[r2SCAN] TaIr₃Ga₂ (P4/mmm): B0 = 269 GPa